First-principles data

Within r2SCAN, Y₂MoO₆ [P4₂/mnm] is found to have a shortest Mo–O distance of 1.92 Å and a shortest Y–O distance of 2.23 Å.
Within r2SCAN+rVV10, SeS₂ [C2] is found to have a d_NN(S–S) of 2.06 Å and a shortest Se–S distance of 2.24 Å.
Within r2SCAN, VFeZn2 [I4/mmm] is found to have a shortest V–Fe distance of 2.49 Å, a shortest Fe–Zn distance of 2.55 Å and a d_NN(Zn–Zn) of 2.61 Å.
Ca12Be17O29 [F-43m] was studied in r2SCAN, where its shortest Be–O distance equals 1.54 Å and its shortest Ca–O distance equals 2.33 Å.
YPt₄CuGa₂ [R3̄m] was studied in r2SCAN, where its shortest Pt–Cu distance equals 2.50 Å, its shortest Pt–Ga distance equals 2.52 Å and its shortest Y–Pt distance equals 3.01 Å.
Within r2SCAN, SrPbGa₄O₈ [Imm2] is found to have a shortest Ga–O distance of 1.83 Å, a shortest Pb–O distance of 2.43 Å and a shortest Sr–O distance of 2.50 Å.
LiSrWF₈ [I4̄] was studied in r2SCAN+U, where its shortest Li–F distance equals 1.89 Å, its shortest W–F distance equals 1.97 Å and its shortest Sr–F distance equals 2.45 Å.
Within r2SCAN, KHg(SCN)₃ [P2₁/m] is found to have a shortest C–N distance of 1.17 Å, a shortest C–S distance of 1.65 Å, a shortest Hg–S distance of 2.44 Å and a shortest K–N distance of 2.92 Å.
Within r2SCAN, MgCo₅Al₄ [P4/mmm] is found to have a shortest Co–Al distance of 2.41 Å and a shortest Mg–Co distance of 2.59 Å.
Pd₂AgGa [P4/mmm] was studied in r2SCAN, where its shortest Pd–Ga distance equals 2.59 Å and its shortest Pd–Ag distance equals 2.87 Å.
Y₃In₃UTe₈ [R3̄m] was studied in r2SCAN+rVV10, where its shortest Y–Te distance equals 3.08 Å, its shortest U–Te distance equals 3.09 Å and its shortest In–Te distance equals 3.35 Å.
LaCrAl5 [P4/mmm] was studied in r2SCAN, where its shortest Cr–Al distance equals 2.61 Å, its d_NN(Al–Al) equals 2.72 Å and its shortest La–Al distance equals 3.13 Å.
Within r2SCAN, ordered Ta₁.₅Nb₁.₅Pd [C2/m] is found to have a shortest Ta–Pd distance of 2.75 Å, a shortest Nb–Pd distance of 2.76 Å, a d_NN(Nb–Nb) of 2.77 Å and a d_NN(Ta–Ta) of 2.79 Å.
KPbRhO4 [Imma] was studied in r2SCAN, where its shortest Rh–O distance equals 2.01 Å, its shortest Pb–O distance equals 2.30 Å and its shortest K–O distance equals 2.43 Å.
Within r2SCAN, BaSi2O5 [C2/c] is found to have a shortest Si–O distance of 1.58 Å and a shortest Ba–O distance of 2.69 Å.
Sr₃CoTi₂O₉ [P3̄m1] was studied in r2SCAN+U, where its shortest Co–O distance equals 1.88 Å, its shortest Ti–O distance equals 1.94 Å and its shortest Sr–O distance equals 2.70 Å.
LaCr₂Si₂C [P4/mmm] was studied in r2SCAN, where its shortest Cr–C distance equals 2.01 Å, its shortest Cr–Si distance equals 2.51 Å and its shortest La–C distance equals 2.79 Å.
Sr₃Zn₉In₂ [Immm] was studied in r2SCAN, where its d_NN(Zn–Zn) equals 2.62 Å, its shortest Zn–In distance equals 2.77 Å and its shortest Sr–Zn distance equals 3.18 Å.
Within r2SCAN+rVV10, LaNiBi2 [P4/nmm] is found to have a shortest Ni–Bi distance of 2.64 Å, a d_NN(Bi–Bi) of 3.23 Å and a shortest La–Ni distance of 3.24 Å.
Na₂RhO₂F [P3̄m1] was studied in r2SCAN, where its shortest Rh–O distance equals 2.08 Å, its shortest Na–F distance equals 2.27 Å and its shortest Na–O distance equals 2.37 Å.
Within r2SCAN, Sr₂Cu₃Ga₅ [P4̄m2] is found to have a d_NN(Cu–Cu) of 2.45 Å, a shortest Cu–Ga distance of 2.45 Å, a d_NN(Ga–Ga) of 2.66 Å and a shortest Sr–Ga distance of 3.28 Å.
Tl2TeS8 [P-1] was studied in r2SCAN+rVV10, where its d_NN(S–S) equals 2.01 Å, its shortest Te–S distance equals 2.67 Å and its shortest Tl–S distance equals 3.04 Å.
KHgSnBr₅ [C2/c] was studied in r2SCAN+rVV10, where its shortest Hg–Br distance equals 2.62 Å, its shortest Sn–Br distance equals 2.87 Å and its shortest K–Br distance equals 3.25 Å.
C₁₃H₁₉NO₅ [P2₁] was studied in r2SCAN+rVV10, where its shortest H–O distance equals 0.99 Å, its shortest C–H distance equals 1.09 Å, its d_NN(C–C) equals 1.21 Å, its shortest C–O distance equals 1.22 Å and its shortest C–N distance equals 1.35 Å.